Simulation summary

| compound | symmetry | method | ΔE_f [eV per atom] |
|---|---|---|---|
| WRh2Cu | Pmmm | PET-MAD-S 1.6 (machine-learned potential) | -0.14 |
| FeSnNi6 | P4/mmm | MACE-MPA-0 (machine-learned potential) | -0.13 |
| BaPdPt2O6 | Cmmm | GAM | -0.67 |
| FeCrGeSe4 | P4122 | r2SCAN | -0.45 |